Task: estimate the r2SCAN+D3(BJ) result for C₂H₄O₂SSe [#7] (external pressure of 1.5 GPa).
Answer: lowest zone-center optical phonon frequency (negative if imaginary) 40.52 cm⁻¹